Computed values

| crystal | symmetry | case | theory | remark | result |
|---|---|---|---|---|---|
| MgMnSe$_2$ | R3m, no. 160 | - | r2SCAN+rVV10 | - | formation energy -1.2 eV/atom |
| Ti$_2$Pd$_3$ | Cmcm, no. 63 | - | DFT-r2SCAN | - | thermal expansion at 300 K (a) 28.0 ppm/K; thermal expansion at 300 K (b) -11.5 ppm/K; thermal expansion at 300 K (c) 18.6 ppm/K |
| SrCu$_2$Te$_2$ | I4/mmm, no. 139 | +2.4% uniaxial strain along [100] | DFT-PBEsol | without LO-TO splitting | highest zone-center phonon frequency 143 cm-1 |
| HfCoPt$_2$ | P4/mmm, no. 123 | - | DFT-r2SCAN | metallic, and in good metals electrons carry most of the heat | bulk over shear modulus 1.90; longitudinal sound speed 4.64 km/s; transverse sound speed 2.58 km/s; mean sound speed 2.87 km/s; Debye temperature 346 K; minimum lattice thermal conductivity 0.89 W/(m K) |
| GeF$_2$(101) [P2$_1$2$_1$2$_1$] with an Al$_2$O$_3$(01$\bar{1}$2) [R$\bar{3}$c] overlayer | - | - | r2SCAN+rVV10 with HSE06 band edges | - | valence offset (film less substrate) -0.46 eV; conduction offset (film less substrate) 2.60 eV |
| LaBiO$_4$ | P2$_1$/c, no. 14 | - | DFT-r2SCAN | - | field gradient Vzz (La) 11.8 ×10²¹ V/m²; field gradient's asymmetry (La) 0.32; quadrupole coupling size (La) 59.0 MHz; highest NQR line (La) 12.5 MHz; field gradient Vzz (Bi) 11.5 ×10²¹ V/m²; field gradient's asymmetry (Bi) 0.38 |
| Sr$_6$P$_2$NBr$_3$ | C2/m, no. 12 | - | r2SCAN+rVV10 | - | electron mass (at 11° from [10−1]) 0.50 m_e; electron mass (at 8° from [101]) 0.54 m_e; electron mass (along b) 0.60 m_e |
| In0.104Ga0.896Se | P-6m2 | random alloy | r2SCAN+rVV10 | - | mean nearest neighbour distances (In–Ga) 2.59 Å; mean nearest neighbour distances (In–Se) 2.63 Å; mean nearest neighbour distances (Ga–Ga) 2.44 Å; mean nearest neighbour distances (Ga–Se) 2.46 Å |
| Fe$_2$PdNi$_5$ | Pbam, no. 55 | +1% biaxial strain in the (001) plane | DFT-PBEsol | - | longest distance from Fe to its first shell of neighbours 2.644 Å; strain normal to the (001) plane -1.210 % |
| Y1.5Gd0.5O3 | Ia-3 | random alloy | DFT-r2SCAN | - | formation energy -3.8 eV/atom |
| Ir(111)/SnO$_2$(110) (rutile type) interface | - | - | r2SCAN+rVV10 | this method failed a lab check: a work of adhesion's change between two substrates | work of separation 1.77 J/m²; work of adhesion (at most twice the metal's surface energy) 1.77 J/m²; contact angle 113 degrees |
| Lu(0001) [P6$_3$/mmc] on a Zr$_2$N$_2$S(0001) [P6$_3$/mmc] substrate | - | - | r2SCAN+rVV10 | this method failed a lab check: work of separation | work of separation 3.70 J/m² |